[hybrid DFT (HSE06)] CsRbTl2F4 (space group I4/mmm): calculated min. direct gap = 3.71 eV
[r2SCAN+rVV10] CsK2OI (space group Cmcm): total magnetic moment per atom = 0.0 μ_B/atom